Simulation summary

In$_2$Ga$_2$Te$_3$S in Cmcm was studied in HSE12s (remark: doubtful: it includes the strain energy of another functional's geometry), where its relative energy E$_{rel}$ (reference: Fmm2 ordering) equals 3.536 meV/atom.